Computed values

With vdW-DF3-opt2, we obtain for livingstonite HgSb4S8 a unit cell volume of 2471 Å³, a number of formula units Z of 8 and a volume per atom of 23.76 Å³.
Calculations on CuZn3Te4 (P63mc) with DFT-PBE yield a unit cell volume of 454.9 Å³ and a number of formula units Z of 2.
With DFT-PBE, we obtain for InGaAlSb3 (P3m1, no. 156) a unit cell volume of 193.4 Å³ and a number of formula units Z of 1.
Calculations on copper(I) tetracyanoborate (CuBC4N4) (P-43m, no. 215) with r²SCAN+rVV10 yield a unit cell volume (10 atoms) of 154.9 Å³ and a volume per atom of 15.49 Å³.
Calculations on Ta6Ir5Ru3Al2 (I4mm) with TM yield a unit cell volume (32 atoms) of 484.1 Å³.
Calculations on niobium monophosphide (NbP) (I41md, no. 109) with DFT-PBE yield a unit cell volume of 127.7 Å³ and a number of atoms in the cell of 8.
With DFT-PBEsol, we obtain for WMoB4 (P-6m2) a unit cell volume (12 atoms) of 108.6 Å³ and a volume per atom of 9.050 Å³.
Calculations on FeRhPt (I4mm) with MS-B86bl (remark: not the ground state) yield a unit cell volume (6 atoms) of 81.80 Å³.
Calculations on ordered AlP0.5As0.5 (P3m1, no. 156) with DFT-r2SCAN yield a unit cell volume of 260.4 Å³, a number of atoms in the cell of 12 and a volume per atom of 21.70 Å³.
With DFT-HSE06, we obtain for NbMoRh2Al4 (P-4m2, no. 115) a unit cell volume (8 atoms) of 119.2 Å³.
With DFT-PBE, we obtain for Au2PbSb2 (Cmcm, no. 63) a unit cell volume of 641.4 Å³ and a number of formula units Z of 4.
With DFT-r2SCAN, we obtain for ordered Ge0.025Si0.975C (P3m1, no. 156) a unit cell volume (80 atoms) of 832.0 Å³.
With SevenNet-l3i5 (machine-learned potential), we obtain for Cr (Im-3m) a unit cell volume (2 atoms) of 23.22 Å³.
With rev-vdW-DF2, we obtain for TiTeSe (P3m1) a unit cell volume of 148.4 Å³ and a number of formula units Z of 2.
Calculations on RuGa2 (P4/mmm) with r²SCAN-L yield a unit cell volume (Z = 1) of 50.88 Å³.
With PET-OMAD-S+D3(BJ) (machine-learned potential), we obtain for Cu2CaSnSe4 (I-42m, no. 121) (remark: doubtful: it relaxed to a cell whose proportions differ from the given one's by over 8%) a unit cell volume of 384.0 Å³ and a number of formula units Z of 2.
Calculations on Ge2Si (I4/mmm, no. 139) with optB88-vdW yield a unit cell volume of 122.2 Å³, a number of atoms in the cell of 6 and a volume per atom of 20.37 Å³.
Calculations on ordered Cd0.25Zn0.75Se (I-42m, no. 121) with DFT-r2SCAN yield a unit cell volume (16 atoms) of 385.8 Å³.
Calculations on Ba2PaBi3 (Fddd) with DFT-r2SCAN yield a unit cell volume of 3862 Å³ and a number of formula units Z of 16.
Calculations on TaNb3Se8 (P3m1, no. 156) with PBE+D3(BJ) yield a unit cell volume of 248.5 Å³ and a number of formula units Z of 1.
Calculations on Ag4TiTe2S2 (C2, no. 5) with B3LYP+SOC yield a unit cell volume (Z = 2) of 503.3 Å³ and a volume per atom of 27.96 Å³.
With DFT-PBEsol, we obtain for BaCaBi (I4/mmm, no. 139) a unit cell volume (Z = 4) of 432.7 Å³ and a volume per atom of 36.06 Å³.
With r²SCAN+rVV10, we obtain for InMo3S3 (P63/m, no. 176) a unit cell volume (Z = 2) of 279.3 Å³ and a volume per atom of 19.95 Å³.
With r²SCAN+U, we obtain for CaNi2(O2)(PO4)2 (Fddd, no. 70) a unit cell volume (120 atoms) of 1309 Å³.